DFT results

crystal; space group; functional; refractive index; birefringence
Na₃ScGe₂O₇; Pnma; r2SCAN, of the electrons alone, at long wavelengths; 1.723; 0.021